HSE06 run on Bi2AsS in R-3m finished: volume of the unit cell (hexagonal axes) = 309.4 Å³, number of formula units Z = 3, volume per atom = 25.78 Å³
r2SCAN run on BeSiP2 in P-4m2 finished: unit cell volume (4 atoms) = 66.56 Å³